Calculated properties

zinc-blende magnesium sulfide
functional: MPB, on r2SCAN with the gap of HSE06
shortest wavelength at which a waveguide's dispersion is anomalous: 725 nm